Calculated properties

According to r2SCAN+rVV10, a sheet of WSe2 (two layers, parallel, Se over W) (remark: doubtful) has a CBM depth below vacuum of 3.75 eV.
At the PBE+D3 level, an ultrathin sheet of BiSbTe$_{3}$ in P2/m (layer count 1) shows a CBM depth below vacuum of 3.68 eV.
At the r2SCAN+D3(BJ)+SOC level, an ultrathin sheet of WSSe (parallel-stacked bilayer with S in the hollow position) (remark: doubtful) shows a CBM depth below vacuum of 3.44 eV.
At the DFT-LDA level, the (110) SnHfO$_{4}$ surface in I4$_{1}$md (9.7 Å slab) shows a CBM depth below vacuum of 5.79 eV.
At the DFT (PBE) level, the (11$\bar{2}$0) InGa$_{3}$As$_{2}$Sb$_{2}$ surface in P3m1 (4.3 Å slab) shows a CBM depth below vacuum of 3.73 eV.
According to rev-vdW-DF2, an ultrathin sheet of Ga$_{2}$TeS in R3m (layer count 1) (remark: doubtful) has a CBM depth below vacuum of 4.81 eV.
According to PBEsol+D3(BJ), an ultrathin sheet of LiOH in P4/nmm (3-layer-thick film) has a CBM depth below vacuum of 0.97 eV.
At the SCAN level, the (001) tetragonal scheelite BiVO$_{4}$ surface (5.8 Å slab) shows a CBM depth below vacuum of 4.70 eV.
According to DFT (PBE), the (111) Si surface (slab thickness 18.8 Å, H-passivated) has a CBM depth below vacuum of 3.91 eV.
According to DFT-LDA, an ultrathin sheet of LuTlAsCl in R3m (2-layer-thick film) (remark: doubtful) has a CBM depth below vacuum of 4.22 eV.
At the r2SCAN+rVV10 level, a sheet of Hf3ZrSe8 in P2/m (2 layers) shows a CBM depth below vacuum of 5.14 eV.
According to DFT (PBEsol), the (010) surface of InGa2AlP4 in Cm (3.9 Å film) has a CBM depth below vacuum of 3.84 eV.
According to rev-vdW-DF2, an ultrathin sheet of α-MoO$_{3}$ in Pnma (2-layer-thick film) has a CBM depth below vacuum of 6.99 eV. When MoO3 (Pnma) is measured, the surface electron affinity is 6.4 eV.
According to DFT (PBEsol), the (11-20) surface of wurtzite GaAs in P63mc (12.0 Å film) has a CBM depth below vacuum of 3.95 eV. Experiment gives GaAs (F-43m) a surface electron affinity of 4.07 eV (300 K).
At the DFT (PBEsol) level, the (010) surface of Sn3SiGe2C6 in Cm (15.3 Å film) shows a CBM depth below vacuum of 4.61 eV.
At the DFT (PBEsol) level, the (11$\bar{2}$0) beta-NaS surface in P6$_{3}$/mmc (8.9 Å slab) shows a CBM depth below vacuum of 2.60 eV.
According to DFT-LDA, the (001) surface of molybdomenite (PbSeO$_{3}$) (12.8 Å slab) has a CBM depth below vacuum of 2.97 eV.
At the PBE+D3(BJ) level, a sheet of Sb2Se2Te (remark: doubtful) shows a CBM depth below vacuum of 4.15 eV.
According to r2SCAN meta-GGA, the (001) TaVO$_{5}$ surface in P2$_{1}$/m (12.4 Å slab) has a CBM depth below vacuum of 5.36 eV.
At the PBE+D3(BJ) level, an ultrathin sheet of SnSSe in P3m1 (4-layer-thick film) shows a CBM depth below vacuum of 5.60 eV.
According to SCAN, a sheet of GaTe has a CBM depth below vacuum of 3.73 eV.
According to HSE06@PBE, the (001) MgTa$_{2}$O$_{6}$ surface in P4$_{2}$/mnm (4.6 Å slab) has a CBM depth below vacuum of 5.18 eV.
According to DFT (PBE), the (010) Si$_{3}$Ge surface in Imm2 (slab thickness 6.4 Å, H-passivated) has a CBM depth below vacuum of 3.78 eV.
According to HSE06 hybrid DFT, an ultrathin sheet of GeSSe (biaxial in-plane strain ε = -1.5%) (remark: doubtful: the k-mesh, or the interpolation on it, may be too coarse) has a CBM depth below vacuum of 5.46 eV.
At the DFT (PBEsol) level, the (110) AlSb surface (19.8 Å slab) shows a CBM depth below vacuum of 4.22 eV. When the (110) surface of AlSb (F-43m) is measured, the surface electron affinity is 3.65 eV (single crystal, (110) face, photoelectric threshold minus gap).
At the HSE06@PBE level, the (11$\bar{2}$0) alpha-GeTe surface in R3m (4.2 Å slab) shows a CBM depth below vacuum of 3.87 eV. In the lab, GeTe (R3m) shows a surface electron affinity of 4.2 eV (2e+20 carriers per cm³, from Al-Al2O3-GeTe junction, tunnelling).
According to PBE+U, a (100) film of ZrTiO4 (about 8 Å thick, with Se for the outermost O) has a CBM depth below vacuum of 4.18 eV.
According to PBE0@PBE, the (010) Y$_{2}$O$_{3}$ surface in Pccn (18.2 Å slab) has a CBM depth below vacuum of 1.23 eV. In the lab, Y2O3 (Ia-3) shows a surface electron affinity of 1.84 eV.
At the BLYP level, an ultrathin sheet of Hf$_{2}$Zr$_{2}$Se$_{3}$S$_{5}$ shows a CBM depth below vacuum of 4.96 eV.
At the DFT (PBEsol) level, a sheet of CrOCl shows a CBM depth below vacuum of 4.88 eV.
At the HSE06@PBE level, an ultrathin sheet of InGaSSe in P3m1 (4-layer-thick film) (remark: doubtful) shows a CBM depth below vacuum of 4.58 eV.
According to LAK, the (100) surface of Al6P3As2Sb in C2 (12.0 Å film) has a CBM depth below vacuum of 4.19 eV.